| formula | space group | functional | result |
|---|---|---|---|
| HfInRh$_{2}$ | #139 | DFT-r2SCAN | DOS at E$_{F}$ with SOC 0.28 per eV per atom |
| Cu3TaTe2S2 | Cmm2 | DFT-r2SCAN | energy offset between the first and second valence bands 0.00 eV |